{"compound": "CuCoIrO6", "space_group": "P31c", "method": "r²SCAN+U", "net moment [μB/formula unit]": 0.00}
{"compound": "CrGe4", "space_group": "Im-3m", "method": "PBEsol+SOC", "remark": "other calculations of this phase find no net moment", "magnetic moment [μB per formula unit]": 1.67}
{"compound": "NbFe2Pt", "space_group": "P4/mmm", "method": "r2SCAN", "net magnetic moment per f.u. [μ_B]": 2.90}
{"compound": "Heusler Fe2TiSn", "space_group": "Fm-3m", "method": "r2SCAN", "net magnetic moment per f.u. [μ_B]": 0.00}